First-principles data

Li2TaBiO6 (R3), +4.5% shear strain between [0001] and [11-20] by HSE06+BSE → binding energy of the lowest Q = 0 exciton 0.454 eV, R at 589 nm 19.18 %, refractive index at 589 nm 2.559
KCsGe2F6 (Pm) by HSE06+BSE → binding energy of the lowest Q = 0 exciton 1.755 eV, energy of the first bright exciton 3.251 eV, real part of the complex refractive index at 589 nm with excitonic effects 1.760
CoSBr (C2/m), two-dimensional structure, 1-layer slab by HSE06+BSE → binding energy of the lowest Q = 0 exciton 0.684 eV, energy of the first bright exciton 1.885 eV
Al2Sr2O5 (P4/mmm) by HSE06+BSE → binding energy of the lowest Q = 0 exciton 0.772 eV
w-boron nitride (P63mc), under biaxial strain of -0.5% in the (11-20) plane by HSE06+BSE → binding energy of the lowest Q = 0 exciton 0.588 eV, energy of the first bright exciton 9.485 eV, real part of the complex refractive index at 589 nm with excitonic effects 2.191; vs expt.: unstrained BN (cubic, F-43m): refractive index 2.12; unstrained BN (hBN, P63/mmc): exciton binding energy 149 meV (single crystal, optical absorption and cathodoluminescence)
Mo2SSe2Te (Cm), two-dimensional structure, 1-layer slab by HSE06+BSE → binding energy of the lowest Q = 0 exciton 0.497 eV, energy of the first bright exciton 1.438 eV
GaHgF5 (Immm) by HSE06+BSE → binding energy of the lowest Q = 0 exciton 1.169 eV, real part of the complex refractive index at 589 nm with excitonic effects 1.618
K3H2F (I4/mmm) by G0W0+BSE → binding energy of the lowest Q = 0 exciton 1.337 eV, energy of the first bright exciton 5.846 eV, real part of the complex refractive index at 589 nm with excitonic effects 1.599